Simulation summary

Q: What does r²SCAN+D4 give for TeI₂Br [C2/m]?
A: The principal EFG component Vzz at I is 128.47 10²¹ V/m², the I quadrupolar asymmetry parameter ηQ is 0.02 and the highest ν_NQR(¹²⁷I) is 641.1 MHz.